## WMoIrPt [Pmmm]
PET-OMAD-S (machine-learned potential) results
volume of the unit cell: 59.15 Å³
number of atoms in the cell: 4

## NaO3 [P21]
PBEsol results
unit-cell volume (8 atoms): 107.4 Å³
volume per atom: 13.43 Å³

## Ga6Al2TeSe7 [P3m1]
SevenNet-l3i5+D3(BJ) (machine-learned potential) results
unit-cell volume (16 atoms): 405.3 Å³

## Al2WO6 [P-31m]
LAK results
unit cell volume (9 atoms): 84.83 Å³

## Cd4MgS3Te2 [Cm]
MACE-MPA-0 (machine-learned potential) results
unit-cell volume: 591.9 Å³
number of formula units Z: 2

## Cs3FeO3 [P21/c]
HSE06 results
volume of the conventional unit cell: 677.6 Å³
number of formula units Z: 4

## Eu2Mo2O7 [Fd-3m]
r2SCAN results
volume of the conventional unit cell (88 atoms): 1142 Å³

## WMoSeTe3 [P-6m2]
r2SCAN+rVV10 results
volume of the unit cell (12 atoms): 293.1 Å³

## Mn4GeC2As [P-6m2]
LDA results
volume of the unit cell: 82.77 Å³
number of formula units Z: 1

## LiZnIn2 [R-3m]
r2SCAN+D4 results
volume of the unit cell (hexagonal axes, 12 atoms): 245.7 Å³
volume per atom: 20.48 Å³

## ordered BeHgSe1.5Te0.5 [Cm]
PBEsol results
volume of the conventional unit cell: 381.7 Å³
number of atoms in the cell: 16

## CdGa4Sb4S [R3m]
MACE-MPA-0+D3(BJ) (machine-learned potential) results
volume of the conventional unit cell (hexagonal axes): 841.9 Å³
number of formula units Z: 3
volume per atom: 28.06 Å³

## Heusler TiCo2Sn [Fm-3m]
PBEsol results
volume of the conventional unit cell (Z = 4): 216.5 Å³
volume per atom: 13.53 Å³

## Mg5ZnS2Te4 [Cm]
HSE06 results
unit cell volume (24 atoms): 693.9 Å³

## Sc2SbTe [R-3m]
r2SCAN+rVV10 results
unit-cell volume (hexagonal axes): 302.6 Å³
number of atoms in the cell: 12

## FeIr3Al2 [P-3m1]
r2SCAN results
cell volume V: 80.86 Å³
number of formula units Z: 1

## Na2Li16Sb [P-3m1]
r2SCAN results
volume of the unit cell: 416.1 Å³
number of atoms in the cell: 19

## Ir4Hg3Si [I4/mmm]
HSE06 results
conventional cell volume: 254.9 Å³
number of atoms in the cell: 16
volume per atom: 15.93 Å³

## WFeNi6 [P4/mmm]
r2SCAN results
conventional cell volume (8 atoms): 89.94 Å³

## SrCaNb2N2O4 [I4mm]
Hartree-Fock results
volume of the conventional unit cell: 292.7 Å³
number of formula units Z: 2

## PdF2 (palladium difluoride) [Fm-3m]
PBEsol results
conventional cell volume: 145.1 Å³
number of atoms in the cell: 12

## RuCo2IrSi8 [R3m]
PET-OMat-S (machine-learned potential) results
unit cell volume (hexagonal axes, Z = 3): 510.6 Å³
volume per atom: 14.18 Å³

## graphite (carbon) [P6_3/mmc]
LDA results
unit-cell volume (4 atoms): 34.48 Å³

## Sr2GaTaO6 [I4/m]
r2SCAN results
cell volume: 245.2 Å³
number of atoms in the cell: 20